At the DFT-r2SCAN level, germanium on the yttrium site next to a vacant yttrium site in cubic Y2O3 shows a metastable (-1/-2) defect level above the top of the valence band of 0.80 eV and a metastable (-2/-3) defect level above the top of the valence band of 4.01 eV.
At the DFT-HSE06 level, niobium on the hafnium site next to sulfur on the oxygen site in monoclinic HfO2 (remark: Nb_Hf–S_O(+7) may not be converged; a level of Nb_Hf–S_O may be missing) shows a metastable (+7/+6) defect level above the top of the valence band of 1.26 eV and a metastable (+7/+6) defect level below the bottom of the conduction band of 4.43 eV.
According to DFT-HSE06, lithium on the aluminum site next to interstitial hydrogen in 2H-AlN has a metastable (-2/-3) defect level above the top of the valence band of 3.49 eV and a metastable (-2/-3) defect level below the bottom of the conduction band of 2.11 eV.
At the DFT-HSE06 level, Si on Zn's site next to interstitial H in wurtzite ZnO in P63mc shows a metastable (+2/+1) defect level above the top of the valence band of 1.10 eV and a metastable (+2/+1) defect level below the bottom of the conduction band of 1.44 eV.
According to DFT-r2SCAN, In on Sn's site next to N on O's site in rutile SnO2 in P42/mnm has a metastable (+3/+2) defect level above the top of the valence band of 0.74 eV, a metastable (+2/+1) defect level above the top of the valence band of 0.40 eV, a metastable (+1/0) defect level above the top of the valence band of 0.35 eV and a metastable (0/-1) defect level above the top of the valence band of 0.47 eV.
According to DFT-HSE06, chlorine on the sulfur site next to a vacant zinc site in zinc-blende ZnS (remark: the host may rearrange around Cl_S–v_Zn(+1)) has a metastable (+1/0) defect level above the top of the valence band of 0.70 eV and a metastable (+1/0) defect level below the bottom of the conduction band of 2.67 eV.
According to DFT-HSE06, carbon on the gallium site next to phosphorus on the nitrogen site in wurtzite GaN (remark: C_Ga–P_N can rearrange into a lower defect) has a metastable (+4/+3) defect level above the top of the valence band of 0.07 eV, a metastable (+4/+3) defect level below the bottom of the conduction band of 3.12 eV, a metastable (+3/+2) defect level above the top of the valence band of 0.73 eV and a metastable (+3/+2) defect level below the bottom of the conduction band of 2.47 eV.
According to DFT-r2SCAN, lithium on the zinc site next to a vacant gallium site in InGaZnO4 in P2/m (chemically ordered alloy) (remark: the host may rearrange around Li_Zn–v_Ga(-1); Li_Zn–v_Ga can rearrange into a lower defect) has a metastable (-1/-2) defect level above the top of the valence band of 1.07 eV.
At the DFT-r2SCAN level, boron on the beryllium site next to interstitial hydrogen in wurtzite BeO in P6_3mc (remark: B_Be–H_i(-4) may not be converged) shows a metastable (-3/-4) defect level above the top of the valence band of 7.75 eV.
At the DFT-r2SCAN level, fluorine on the oxygen site next to a vacant germanium site in rutile GeO2 (remark: F_O–v_Ge can rearrange into a lower defect) shows a metastable (-1/-2) defect level above the top of the valence band of 0.58 eV.
According to DFT-HSE06, calcium on the zirconium site next to interstitial hydrogen in baddeleyite (ZrO2) (remark: the host may rearrange around Ca_Zr–H_i(+1)) has a metastable (+1/0) defect level above the top of the valence band of 1.53 eV and a metastable (+1/0) defect level below the bottom of the conduction band of 3.68 eV.
At the DFT-r2SCAN level, O on P's site next to a vacancy of P in zinc-blende InP in F-43m (remark: the host may rearrange around O_P–v_P(0)) shows a metastable (+1/0) defect level above the top of the valence band of 0.44 eV.